Q: What does r²SCAN give for Nb₂Sn intermetallic (I4/mmm)?
A: The λ is 0.29, the proportion of the total e-ph coupling strength λ carried by the three lowest-lying branches is 34 %, the critical temperature for superconductivity is 0.00 K, the anisotropic Tc is 0.00 K, the renormalized Sommerfeld coefficient γ0(1 + λep) is 3.9 mJ/(K² mol of formula units) and the density of states at the Fermi level for both spins is 0.42 per eV per atom.

Q: What does r²SCAN give for V₄Al₃ intermetallic (I4/mmm)?
A: The λ is 0.30, the proportion of the total e-ph coupling strength λ carried by the three lowest-lying branches is 20 %, the critical temperature for superconductivity is 0.00 K, the anisotropic Tc is 0.00 K, the renormalized Sommerfeld coefficient γ0(1 + λep) is 11 mJ/(K² mol of formula units) and the density of states at the Fermi level for both spins is 0.51 per eV per atom.

Q: What does r²SCAN give for Y₂PS (R3̄m)?
A: The λ is 0.29, the proportion of the total e-ph coupling strength λ carried by the three lowest-lying branches is 21 %, the critical temperature for superconductivity is 0.00 K, the anisotropic Tc is 0.00 K, the renormalized Sommerfeld coefficient γ0(1 + λep) is 3.8 mJ/(K² mol of formula units) and the density of states at the Fermi level for both spins is 0.31 per eV per atom.

Q: What does r²SCAN give for Ni₂Ga₃ intermetallic (P3̄m1)?
A: The λ is 0.18, the proportion of the total e-ph coupling strength λ carried by the three lowest-lying branches is 22 %, the critical temperature for superconductivity is 0.00 K, the anisotropic Tc is 0.00 K, the renormalized Sommerfeld coefficient γ0(1 + λep) is 3.7 mJ/(K² mol of formula units) and the density of states at the Fermi level for both spins is 0.27 per eV per atom.